Sc2MnSn2 [#12] by r2SCAN meta-GGA → number of 3d electrons per scandium atom in filled states 1.9, normalized first moment of the occupied Sc 3d projected density of states about EF -1.75 eV, number of 3d electrons per manganese atom in filled states 5.6, normalized first moment of the occupied Mn 3d projected density of states about EF -3.28 eV, number of 5s electrons per tin atom in filled states 1.4, normalized first moment of the occupied Sn 5s projected density of states about EF -8.10 eV
C2H9N4Te4P [#9] by DSH → theoretical min. direct gap 2.517 eV